According to r2SCAN, trigonal MnFeBe4 (P-3m1, #164) has an elastic shear modulus of 156.1 GPa and an E-modulus of 336 GPa.
At the r2SCAN+rVV10 level, tetragonal TiTcRuSb (P4_2/mmc, #131) shows a density of 10.01 g/cm³, an energy above the convex hull of competing phases of 5 meV/atom, a cohesive energy per atom of 5.79 eV/atom and a DOS(E_F) of 0.01 per eV per atom.
At the r2SCAN level, Li2Rh4ZnGa (P4/mmm) shows an energy above the convex hull of competing phases of 53 meV/atom.
According to r2SCAN+rVV10, α-PdCl2 has a theoretical lowest direct bandgap of 1.44 eV.